Cu4LaSi3 (P4/mmm) by r2SCAN -> quadrupole coupling size (Cu) 10.5 MHz, highest NQR line (Cu) 5.68 MHz
Ga2AlSb3 (I-4m2), C on Sb's site, site 4f at 0 0.5 0.58, in the growth that favours it most by r2SCAN+rVV10 with HSE06 band edges -> formation energy with Fermi level at valence band top (charge 0) 2.66 eV, formation energy with Fermi level at valence band top (charge -1) 2.68 eV
cubic Pd13Te3 (110)/cubic CdSe (110) stack by r2SCAN+rVV10 -> shortest distance across 2.46 Å, interface dipole 0.22 eV
BiO8P2Y (I-4m2) by r2SCAN -> powder d 0.21 pm/V, largest d with pump and harmonic polarised alike 0.28 pm/V, Miller ratio 0.013 pm/V
Ba2NdO6Ru (C2/m), at 300 K by r2SCAN -> frequency below which heat is carried (50%) 109 cm-1, frequency below which heat is carried (90%) 329 cm-1
AsGa, nitrogen substituting for arsenic adjacent to a vacancy on the gallium sublattice by r2SCAN -> transition level above valence band (-1/-2) 0.27 eV, transition level above valence band (-2/-3) 0.51 eV
Br2Cl4Cs2Se (I4/mmm) by r2SCAN+rVV10 -> quadrupole coupling size (Cl) 42.4 MHz, highest NQR line (Cl) 21.2 MHz
PPd6Y2 (Fm-3m) by r2SCAN -> interband ε2 (0.5 eV) 62, interband ε2 (0.75 eV) 79, interband ε2 (1 eV) 30, interband ε2 (1.25 eV) 20, interband ε2 (1.5 eV) 9.5, interband ε2 (2 eV) 8.1
CrLi4O4 (Cmcm) by HSE06 -> calculated least direct gap 3.58 eV
Cu2Na2Te4U (C2/m) by r2SCAN+rVV10 -> quadrupole coupling size (Cu) 7.91 MHz, highest NQR line (Cu) 4.42 MHz
CsNpVBr6 (P312) by HSE06 -> calculated least direct gap 3.79 eV
NbO6PaSr (P-31c) by r2SCAN -> volume 16 Å³ per atom